Simulation summary

Q: What does DFT (r2SCAN) give for monoclinic Zn2SrF6 (C2/m) (under biaxial strain of +1.2% in the (001) plane)?
A: The energy relative to the unstrained cell is 1.164 meV/atom and the mean in-plane stress, positive in tension is 1.050 GPa.

Task: estimate the DFT (PBEsol) result for rhombohedral InLu3S6 (R3).
Answer: bulk modulus 80 GPa

Task: estimate the r²SCAN + spin-orbit coupling result for n-type conduction in monoclinic SnInF3 (Cm).
Answer: highest power factor over relaxation time (300 K) 20 ×10¹⁰ W/(m K² s), highest power factor over relaxation time (600 K) 51 ×10¹⁰ W/(m K² s) and highest power factor over relaxation time (900 K) 80 ×10¹⁰ W/(m K² s)

Task: estimate the DFT (r2SCAN) result for orthorhombic InBa4O (Cmcm).
Answer: plasmonic quality −ε1/ε2 at 1550 nm 0.00, reflectance at 1550 nm 53 % and contrast of the reflectance between polarisations at 1550 nm 2 points